r2SCAN with HSE06 band edges run on CaZrV2O8 in I-4m2, Ca on Zr's site (remark: further charges may be stable) finished: zero phonon line (electron capture at charge -1) = 2.86 eV, relaxation energy (electron capture at charge -1) = 0.72 eV, mean phonon energy (electron capture at charge -1) = 70 meV, lower bound on the Huang Rhys factor (electron capture at charge -1) = 10.4, classical barrier to nonradiative capture (electron capture at charge -1) = 1.59 eV, emission peak if radiative (electron capture at charge -1) = 2.14 eV
r2SCAN+rVV10 run on BaIn2Te4 in I422 finished: elastic constant (C11) = 38.2 GPa, elastic constant (C12) = 15.9 GPa, elastic constant (C13) = 15.1 GPa, elastic constant (C33) = 61.5 GPa, elastic constant (C44) = 16.9 GPa, elastic constant (C66) = 15.0 GPa
HSE run on Cu2Ge3Te4 in C2/m, monoclinic finished: calculated least direct gap = 0.90 eV, calculated band gap with spin-orbit coupling = 0.65 eV, calculated least direct gap with spin-orbit coupling = 0.89 eV
r2SCAN+rVV10 run on C9H20Br5N in I-4 finished: calculated band gap = 2.83 eV
HSE run on Fe2O14P4Sr in P-1, triclinic finished: calculated least direct gap = 4.03 eV
GGA-PBEsol run on BrClCsF in P63mc, hexagonal finished: volume = 37.6 Å³/atom
r2SCAN+rVV10 run on Ba2SeTe in R-3m, rhombohedral, T = 600 K finished: lattice thermal conductivity within one 100 nm grain (a) = 2.0 W/(m K), lattice thermal conductivity within one 100 nm grain (b) = 2.0 W/(m K), lattice thermal conductivity within one 100 nm grain (c) = 2.2 W/(m K)
r²SCAN run on CeNp5S6 in C2/m, monoclinic finished: cohesive energy = 5.73 eV/atom, density = 9.21 g/cm³, formation energy with spin-orbit coupling = -2.029 eV/atom
r2SCAN+rVV10 run on non-crystalline 72.6TiO2–19.7La2O3–7.6Al2O3 (mol%) (remark: a learned potential made the glass; this method failed its lab check; its conductivities tend to be low) finished: Allen-Feldman thermal conductivity (100 K) = 0.424 W/(m K), Allen-Feldman thermal conductivity (150 K) = 0.608 W/(m K), Allen-Feldman thermal conductivity (200 K) = 0.744 W/(m K), Allen-Feldman thermal conductivity (250 K) = 0.842 W/(m K), Allen-Feldman thermal conductivity (400 K) = 1.00 W/(m K), Allen-Feldman thermal conductivity (500 K) = 1.05 W/(m K)
OFR2 run on C2CrSc2 in C2/m, monoclinic, substitutional titanium on the scandium site (Ti_Sc) (4-fold site), 1-in-12 replacement (remark: doubtful: it includes the strain energy of another functional's geometry) finished: substitution energy = -0.17 eV
r²SCAN run on FeGeTi in P-62m, hexagonal finished: bulk modulus = 144 GPa
r2SCAN with hybrid band edges run on BeTiO3 gate dielectric on GaN (remark: a learned potential made the glass) finished: hole barrier = 1.14 eV
r²SCAN run on AuNi2Ta in I-4m2, tetragonal finished: log moment slope with log volume = 12.3, hydrostatic bulk modulus = 226 GPa
r2SCAN+U+rVV10 run on MnSn2(BO3)2 in C2/m (remark: without LO-TO splitting) finished: highest zone-center phonon = 1295 cm-1
r²SCAN run on Cu2In2Sr in C2/m, monoclinic finished: bulk modulus = 52 GPa
r²SCAN run on Ag3AsO4 in P-43n, cubic finished: density = 6.64 g/cm³ [lab value: density 6.657 g/cm³]
HSE06+D3(BJ) run on Hf2S2Se4V in P-3m1, trigonal, +1.6% axial strain in the [0001] direction finished: largest spin moment on one atom = 1.316 μB, energy relative to the unstrained cell = 0.874 meV/atom, uniaxial stress, positive in tension = 0.797 GPa
r²SCAN run on FeRh2Si in I4/mmm, tetragonal finished: field gradient Vzz (Rh) = 1.70 ×10²¹ V/m², field gradient's asymmetry (Rh) = 0.00, field gradient Vzz (Fe) = -1.67 ×10²¹ V/m², field gradient's asymmetry (Fe) = 0.00, field gradient Vzz (Si) = -0.60 ×10²¹ V/m², field gradient's asymmetry (Si) = 0.00
r2SCAN with the coupling to phonons run on Ag4Ga in I4/m, tetragonal finished: Sommerfeld coefficient γ in r2SCAN, with any correction for spin-orbit coupling = 4.53 mJ/(mol K²)
GGA-PBE run on CuGa3K2Se6 in C2/c, monoclinic finished: lattice constant a = 11.197 Å, lattice constant b = 11.228 Å, lattice constant c = 21.125 Å, cell angle β = 97.69 degrees
r²SCAN run on CdTe (001)–K interface finished: interface energy = -1.96 J/m²
r²SCAN run on MgTi3N4 in Cmmm, neutral N vacancy, site 4i at 0 0.25 0, N-rich finished: formation energy = 3.32 eV
r²SCAN run on Ag5Au2Ge in Pbam, orthorhombic finished: formation energy = 0.02 eV/atom
r²SCAN run on Al4AsP3 in P-43m, cubic, (210) face (remark: may be polar) finished: surface energy = 1.35 J/m2